* LaPd2As2 (I4/mmm), (101) surface, ending in As over Pd: r2SCAN shift of the outer As atoms toward the vacuum, relative to the slab midplane -0.06 angstrom
* B2Mn4O25S6 (P-3), (10-11) slab, outermost layer O (out of MnO3), subsurface a half-occupied layer of O, S, MnO2 (out of MnO3) and O: r²SCAN+U shift of the outer O atoms toward the vacuum, relative to the slab midplane -0.07 angstrom
* WO3 (Pbcn), (101) surface, ending in 0.5 W (out of WO) over W0.5O (out of WO), 2 O, 2 O, WO, WO and 2 O: r2SCAN shift of the outer W atoms toward the vacuum, relative to the slab midplane -0.96 angstrom
* Ba5Sn3 (I4/mcm), (001) surface, ending in half a plane of Sn over 2 Ba: r2SCAN shift of the outer Sn atoms toward the vacuum, relative to the slab midplane -0.74 angstrom
* Cu4InSc (F-43m), (100) slab, outermost layer a half-occupied layer of Sc, subsurface 2 Cu: r2SCAN shift of the outer Sc atoms toward the vacuum, relative to the slab midplane -0.35 angstrom
* O4RuZn (P2/c), (001) slab, outermost layer O, subsurface O: r2SCAN shift of the outer O atoms toward the vacuum, relative to the slab midplane -0.21 angstrom
* AuO6Sc3 (P-1), (1-10) slab, outermost layer a half-occupied layer of O, subsurface O: r2SCAN shift of the outer O atoms toward the vacuum, relative to the slab midplane -0.09 angstrom
* BaLa2Te4 (Cmcm), (001) slab, outermost layer a half-occupied layer of BaTe, subsurface Te: r²SCAN+rVV10 shift of the outer Te atoms toward the vacuum, relative to the slab midplane 0.14 angstrom, shift of the outer Ba atoms toward the vacuum, relative to the slab midplane -0.62 angstrom
* Ti2W5 (R-3m), (10-11) slab, outermost layer Ti, subsurface W: r2SCAN shift of the outer Ti atoms toward the vacuum, relative to the slab midplane -0.17 angstrom
* antiperovskite Fe3NPt, (110) slab, outermost layer a half-occupied layer of Fe, subsurface FePtN: r2SCAN shift of the outer Fe atoms toward the vacuum, relative to the slab midplane -0.35 angstrom
* BiMnO6Sn (P42nm), (100) slab, outermost layer O, subsurface 2 O, BiMnSn, 2 O, O, O and 2 O: r2SCAN shift of the outer O atoms toward the vacuum, relative to the slab midplane 0.08 angstrom
* uranium oxyselenide (UOSe) (P4/nmm), (103) slab, outermost layer Se, subsurface U: r2SCAN shift of the outer Se atoms toward the vacuum, relative to the slab midplane 0.05 angstrom
* CrHgO6Pb2 (P-1), (010) slab, outermost layer O, subsurface O and CrO: r²SCAN+rVV10 shift of the outer O atoms toward the vacuum, relative to the slab midplane -0.16 angstrom
* KNaNbNdO5 (P4/nmm), (101) slab, outermost layer Na, subsurface 2 O: r2SCAN shift of the outer Na atoms toward the vacuum, relative to the slab midplane -0.19 angstrom
* tetradymite (Bi2STe2), (0001) slab, outermost layer Te, subsurface Bi: r²SCAN+rVV10 shift of the outer Te atoms toward the vacuum, relative to the slab midplane -0.01 angstrom
* AgSe2Y (P-421m), (110) slab, outermost layer a half-occupied layer of Ag, subsurface Se: r2SCAN shift of the outer Ag atoms toward the vacuum, relative to the slab midplane -0.94 angstrom